Calculated properties

r²SCAN run on K₆InSn₂ (space group R-3m) finished: reflectivity (450 nm) = 47 %, reflectivity (550 nm) = 36 %, reflectivity (633 nm) = 42 %, reflectivity (650 nm) = 44 %
r²SCAN run on NiIr₂Zn (space group C2/m) finished: reflectivity (450 nm) = 59 %, reflectivity (550 nm) = 63 %, reflectivity (633 nm) = 67 %, reflectivity (650 nm) = 68 %
r²SCAN run on Ti₆FeZn (space group I4/mmm) finished: reflectivity (450 nm) = 53 %, reflectivity (550 nm) = 53 %, reflectivity (633 nm) = 55 %, reflectivity (650 nm) = 55 %
r²SCAN run on BaNiGa (space group P2₁/c) finished: reflectivity (450 nm) = 47 %, reflectivity (550 nm) = 46 %, reflectivity (633 nm) = 48 %, reflectivity (650 nm) = 49 %